DFT results

At the HSEsol level, Mg8Hg3BeSe12 (P1) shows a volume of the conventional unit cell of 612.2 Å³ and a number of formula units Z of 1. At the rVV10 level, Sn₄Se₃S₅ (Cm) shows a volume of the unit cell of 597.8 Å³, a number of formula units Z of 2 and a volume per atom of 24.91 Å³. According to r²SCAN+rVV10, HfNiSi₃ (Cmmm) has a volume of the unit cell (20 atoms) of 292.0 Å³. According to r²SCAN+rVV10, CoF2 (P-3m1) has a conventional cell volume (12 atoms) of 135.6 Å³. According to r²SCAN+D3(BJ), Al₂InGaPSb₃ (Amm2) has a unit cell volume of 446.3 Å³ and a number of atoms in the cell of 16. At the r²SCAN level, Ba₃W₂O₉ (R3̄m) shows a cell volume V (hexagonal axes, 42 atoms) of 598.3 Å³. At the r²SCAN+D3(BJ)-ATM level, C₆H₈FNO₂ (P4₁) shows a volume of the conventional unit cell of 592.4 Å³, a number of atoms in the cell of 72 and a volume per atom of 8.227 Å³. At the r²SCAN+rVV10 level, Tm₂Ge(TeO₆)(TeO₃)₂ (P3) shows a unit cell volume of 262.3 Å³ and a number of atoms in the cell of 18.